DFT results

Crystal	Space group	Method	Result
Al3CuZr3Ge2	P-62m, #189	r2SCAN	ε_2^inter(0.5 eV) 51; ε_2^inter(0.75 eV) 49; ε_2^inter(1 eV) 41; ε_2^inter(1.25 eV) 28; ε_2^inter(1.5 eV) 26; ε_2^inter(2 eV) 24
MgCu4ZnIn2	P4/mmm	r2SCAN	ε_2^inter(3 eV) 14; ε_2^inter(5 eV) 5.0
PdLi2	P6/mmm, #191	r2SCAN	ε_2^inter(0.5 eV) 3.7; ε_2^inter(0.75 eV) 6.0; ε_2^inter(1 eV) 8.8; ε_2^inter(1.25 eV) 13; ε_2^inter(1.5 eV) 13; ε_2^inter(2 eV) 16
Ga2In5Ag	Cmcm, #63	r2SCAN	ε_2^inter(0.5 eV) 196; ε_2^inter(0.75 eV) 99; ε_2^inter(1 eV) 70; ε_2^inter(1.25 eV) 55; ε_2^inter(1.5 eV) 36; ε_2^inter(2 eV) 18
Ir4Mg	I4/m, #87	r2SCAN	ε_2^inter(0.5 eV) 82; ε_2^inter(0.75 eV) 84; ε_2^inter(1 eV) 62; ε_2^inter(1.25 eV) 65; ε_2^inter(1.5 eV) 63; ε_2^inter(2 eV) 45
Zr2PdZn	I4/mmm	r2SCAN	ε_2^inter(3 eV) 11; ε_2^inter(5 eV) 6.5
AlIrCrTi	F-43m, #216	r2SCAN	ε_2^inter(3 eV) 20; ε_2^inter(5 eV) 11
La2Pd6Sb3	P-62m	r2SCAN	ε_2^inter(0.5 eV) 76; ε_2^inter(0.75 eV) 36; ε_2^inter(1 eV) 32; ε_2^inter(1.25 eV) 31; ε_2^inter(1.5 eV) 22; ε_2^inter(2 eV) 19
Ru10Nb5TiB4	P4/m, #83	r2SCAN	ε_2^inter(0.5 eV) 18; ε_2^inter(0.75 eV) 8.9; ε_2^inter(1 eV) 9.9; ε_2^inter(1.25 eV) 22; ε_2^inter(1.5 eV) 25; ε_2^inter(2 eV) 33
Pd4LaSe2	P42/mnm, #136	r2SCAN	ε_2^inter(3 eV) 12; ε_2^inter(5 eV) 6.3
InPt4La2Ge3	P-4m2, #115	r2SCAN	ε_2^inter(3 eV) 8.6; ε_2^inter(5 eV) 8.7
Pd8As2Se	C2/m	r2SCAN	ε_2^inter(0.5 eV) 70; ε_2^inter(0.75 eV) 51; ε_2^inter(1 eV) 36; ε_2^inter(1.25 eV) 30; ε_2^inter(1.5 eV) 24; ε_2^inter(2 eV) 14
Ag3Au4Ga2	C2/m	r2SCAN	ε_2^inter(3 eV) 6.7; ε_2^inter(5 eV) 4.2
CaScMg6	P-6m2	r2SCAN	ε_2^inter(0.5 eV) 90; ε_2^inter(0.75 eV) 56; ε_2^inter(1 eV) 37; ε_2^inter(1.25 eV) 24; ε_2^inter(1.5 eV) 20; ε_2^inter(2 eV) 12
Sn2Al3ZnY3	P-62m, #189	r2SCAN	ε_2^inter(3 eV) 19; ε_2^inter(5 eV) 5.8
Ca2Y3Te6	C2/m	r2SCAN+rVV10	ε_2^inter(0.5 eV) 0.07; ε_2^inter(0.75 eV) 0.02; ε_2^inter(1 eV) 0.01; ε_2^inter(1.25 eV) 0.04; ε_2^inter(1.5 eV) 0.07; ε_2^inter(2 eV) 0.27
CsCl-type ZnSc	-	r2SCAN	ε_2^inter(3 eV) 13; ε_2^inter(5 eV) 7.8
ZnRu5Zr6	Immm, #71	r2SCAN	ε_2^inter(3 eV) 20; ε_2^inter(5 eV) 14
Ta2AgTe4	Pm, #6	r2SCAN+rVV10	ε_2^inter(3 eV) 11; ε_2^inter(5 eV) 13
CrPt2Cu	P4/mmm	r2SCAN	ε_2^inter(3 eV) 17; ε_2^inter(5 eV) 6.2
GaIrRuSi	F-43m, #216	r2SCAN	ε_2^inter(0.5 eV) 44; ε_2^inter(0.75 eV) 24; ε_2^inter(1 eV) 23; ε_2^inter(1.25 eV) 21; ε_2^inter(1.5 eV) 18; ε_2^inter(2 eV) 14
Ga3YLa	Cmcm, #63	r2SCAN	ε_2^inter(0.5 eV) 26; ε_2^inter(0.75 eV) 38; ε_2^inter(1 eV) 30; ε_2^inter(1.25 eV) 18; ε_2^inter(1.5 eV) 20; ε_2^inter(2 eV) 15
SnCu8Mg3	R3m, #160	r2SCAN	ε_2^inter(3 eV) 9.0; ε_2^inter(5 eV) 4.9
IrCoScB2	I-4m2, #119	r2SCAN	ε_2^inter(3 eV) 15; ε_2^inter(5 eV) 8.5